First-principles data

orthorhombic neodymium iridium germanide (NdIrGe) in Pnma, No. 62 by r2SCAN => blueshift of the highest-frequency Raman-active mode under 1% linear compression 9.87 cm-1